First-principles data

We ran r2SCAN+rVV10 on Sn-119 Mossbauer data on Sn₂SCl₂ (P2₁/m) and found that its mean isomer shift against CaSnO3 or SnO2 is 3.45 mm/s.
When the 119Sn Mössbauer spectrum of Pd5PtSn4 (Immm) is calculated with r2SCAN meta-GGA, the mean isomer shift against CaSnO3 or SnO2 is 1.72 mm/s.
We ran r2SCAN+rVV10 on Sn-119 Mossbauer data on BaSn₃Sb₄ (barium tin antimonide) (Pnma) and found that its mean isomer shift against CaSnO3 or SnO2 is 2.54 mm/s.
We ran r2SCAN meta-GGA on Sn-119 Mossbauer data on Mg-Sn compound Mg₅Sn₆ (Immm) and found that its mean isomer shift against CaSnO3 or SnO2 is 2.59 mm/s.
When Sn-119 Mossbauer data on Li₄CdSn₂S₇ (lithium cadmium tin sulfide) (Cc) is calculated with r2SCAN meta-GGA, the mean isomer shift against CaSnO3 or SnO2 is 1.30 mm/s.
When Sn-119 Mossbauer data on Sr-Au-Sn compound SrAuSn₂ (P2₁/m) is calculated with r2SCAN meta-GGA, the mean isomer shift against CaSnO3 or SnO2 is 2.08 mm/s.
When Sn-119 Mossbauer data on cobalt distannide (C2/m) is calculated with r2SCAN meta-GGA, the mean isomer shift against CaSnO3 or SnO2 is 2.16 mm/s.
When Sn-119 Mossbauer data on Sr-Pt-Au-Sn compound Sr₂Pt₄AuSn₃ (P4̄m2) is calculated with r2SCAN meta-GGA, the mean isomer shift against CaSnO3 or SnO2 is 1.71 mm/s.
When Sn-119 Mossbauer data on Li-La-Al-Sn compound Li₃La₂AlSn₄ (P4̄m2) is calculated with r2SCAN meta-GGA, the mean isomer shift against CaSnO3 or SnO2 is 1.93 mm/s.
We ran r2SCAN meta-GGA on Sn-119 Mossbauer data on Hf-Zr-Ni-Sn compound HfZrNi₂Sn₂ (Pm) and found that its mean isomer shift against CaSnO3 or SnO2 is 1.48 mm/s.